When Rb<sub>2</sub>GeTeO<sub>6</sub> (R3, #146) is calculated with DFT-r2SCAN, the total spin moment is 0.00 μB/formula unit.

When HgK<sub>4</sub>P<sub>2</sub> (R-3m, #166) is calculated with HSE06+D3, the net moment is 0.00 μB per formula unit.

When LaBa<sub>2</sub>N<sub>2</sub>Cl (Pc, #7) is calculated with r²SCAN+rVV10, the magnetic moment is 0.00 μB/formula unit.

When NbLiO<sub>3</sub> (Pna2<sub>1</sub>, #33) is calculated with DFT-r2SCAN, the total magnetic moment is 0.00 μB/formula unit.

When delafossite CeKS<sub>2</sub> is calculated with r²SCAN+rVV10, the magnetic moment is 1.0 μB per formula unit.

When Li2Y2Ge2Mo9O24 (R-3m) is calculated with r²SCAN+rVV10, the total magnetic moment is 0.00 μB/formula unit.

We ran r²SCAN+U+rVV10 on Sc<sub>4</sub>NiO<sub>8</sub> (Cmmm, #65) and found that its total spin moment is 0.00 μB/formula unit.

We ran DFT-r2SCAN on Ti<sub>3</sub>HfC<sub>2</sub>S<sub>3</sub> (R3m, #160) (remark: the magnetic order is undecided) and found that its net moment is 0.37 μB per formula unit.

We ran DFT-r2SCAN on NiCo<sub>3</sub>Ir (Imm2, #44) and found that its total spin moment is 0.00 μB per formula unit.

We ran DFT-r2SCAN on Co<sub>9</sub>O<sub>8</sub>Cl<sub>2</sub> (P-4m2, #115) and found that its total magnetic moment is 0.00 μB/formula unit.

When Cu<sub>3</sub>GeS<sub>4</sub> (I-42m, #121) is calculated with DFT-r2SCAN, the net magnetic moment per formula unit is 0.00 μB.

When VH<sub>4</sub>O<sub>2</sub>Cl<sub>2</sub> (C2/m, #12) is calculated with DFT-PBEsol (remark: not the ground state), the total magnetic moment per formula unit is 3.00 μB.